Simulation summary

1. orthorhombic OsAs$_2$ (101)/cubic Ge (100) interface: r2SCAN+rVV10 work of separation (WoS) 1.83 J/m^2, shortest nearest-neighbour distance across the interface 2.44 angstrom, interfacial dipole energy 0.372 eV
2. P63/mmc V2AlC(0001) on I4/mcm Mo2B(101): r2SCAN+rVV10 work of separation (WoS) 5.43 J/m^2, shortest nearest-neighbour distance across the interface 2.22 angstrom, contact potential difference Φ(V$_2$AlC) − Φ(Mo$_2$B) 0.95 eV
3. dhcp Co in P63/mmc: r²SCAN unscreened Drude ħω_p 7.02 eV, lowest principal unscreened plasma frequency 6.82 eV, lowest-energy plasmon 9.95 eV, plasmonic quality factor −ε$_1$/ε$_2$ at 633 nm 0.33, solar absorptivity of the opaque material 30 %, luminous transmittance T$_{lum}$ for a 10 nm thin film 15 %
4. Zr2PdAl2 in Pbam, no spin: r²SCAN volume per atom 18.4 A^3/atom
5. wurtzite AlN in P63mc, Au on Al's site: DD-RSH-CAM full width at half maximum of the emission band at 300 K for hole capture at charge -2 0.53 eV
6. triclinic C$_{16}$H$_{18}$ClNO in P-1: r2SCAN+rVV10 energy separation ΔE to the next valence band 0.00 eV
7. cubic Ga6 O12 S1 Sr4 in I-43m, +2.25% biaxial strain in the (001) plane: r²SCAN calculated E$_g$ 2.87 eV
8. monoclinic Ge1 O4 Ti1(110) surface in P2/c: r²SCAN surface formation energy 1.15 J/m^2
9. PbO in Pmn21: r2SCAN and r2SCAN+rVV10 static k value 33.9 [expt.: PbO (phase not stated): static permittivity 25.9 (298 K, at 100 MHz)]
10. monoclinic S1 Te5 Y4 in C2/m: MACE-MPA-0 (machine-learned potential) enthalpy of formation -1.47 eV/atom
11. tetragonal Cu3 Sb1 Te4 in I-42m: PBEsol enthalpy of formation -0.01 eV/atom
12. Cc Ga2Se3(010) on Fm-3m BaF2(110): r2SCAN+rVV10 with HSE06 band edges VBO (Ga$_2$Se$_3$ − BaF$_2$) 3.85 eV, CBO (Ga$_2$Se$_3$ − BaF$_2$) -2.93 eV
13. tetragonal Al1 Pd6 Sb1 in P4/mmm: r²SCAN enthalpy of formation -0.52 eV/atom
14. trigonal Ge1 In1 O3 in P-31m, In vacancy defect (VIn): HSE06 (remark: further charges may be stable) (-1/-3) defect level above the top of the valence band 1.59 eV, (-1/-3) defect level below the bottom of the conduction band 1.15 eV
15. monoclinic Cu1 Sc1 Sn1 Te3 in C2/m: r2SCAN+rVV10 average Cu Bader charge 0.21 e, average Sc Bader charge 1.66 e, average Sn Bader charge 0.79 e, average Te Bader charge -0.89 e
16. rhombohedral ZnCoCm$_2$O$_6$ in R-3: r2SCAN+U spacing between the uppermost valence band and the next one of like spin 0.00 eV